First-principles data

formula, space group, method, result
Rb3Y2ScTe6 (rubidium yttrium scandium telluride), C2/m, r2SCAN+rVV10, unit cell volume (Z = 2) 858.0 Å³
WMoN2, P3m1, DFT (LDA), volume of the conventional unit cell 77.88 Å³; number of formula units Z 2
nickel, -, DFT-PBE, cell volume 43.53 Å³; number of atoms in the cell 4; volume per atom 10.88 Å³
MgNi10P3 (magnesium nickel phosphide), Fm-3m, DFT-r2SCAN, cell volume V (112 atoms) 1316 Å³; volume per atom 11.75 Å³
SrLi4P2, R-3m, DFT-HSE06, volume of the conventional unit cell (hexagonal axes) 369.8 Å³; number of formula units Z 3
I2 P1 Pb1 Sc1, P-6m2, DFT (LDA), volume of the conventional unit cell (Z = 1) 182.2 Å³
Rb2SrBeH6 (rubidium strontium beryllium hydride), Pmc2_1, DFT-r2SCAN, conventional cell volume (40 atoms) 697.2 Å³; volume per atom 17.43 Å³
In6Ga6AsP2Sb9, P1, DFT-PBEsol, unit cell volume 705.8 Å³; number of formula units Z 1
Cd1 P4 Te2 Zr5, P-3m1, DFT-r2SCAN, conventional cell volume 261.8 Å³; number of formula units Z 1
Sb2Se3, P-3m1, rVV10, cell volume V 144.4 Å³; number of atoms in the cell 5
La3YNi14 intermetallic, R3m, DFT-r2SCAN, volume of the conventional unit cell (hexagonal axes) 781.7 Å³; number of atoms in the cell 54; volume per atom 14.48 Å³
TiAgAl2 intermetallic, P4/mmm, DFT-PBE, cell volume V 65.11 Å³; number of atoms in the cell 4
CaCdIn10 intermetallic, P6/mmm, PET-OMAD-S (machine-learned potential), unit cell volume 334.6 Å³; number of formula units Z 1
copper aluminum oxide, I-42d, PBE+D3(BJ), cell volume V 176.2 Å³; number of formula units Z 4
SrAg2GeSe4, I222, r2SCAN+rVV10, volume of the conventional unit cell 401.8 Å³; number of atoms in the cell 16
Rb2CaPbCl6 (rubidium calcium lead chloride), P2_1/c, r2SCAN+rVV10, unit cell volume 618.8 Å³; number of formula units Z 2; volume per atom 30.94 Å³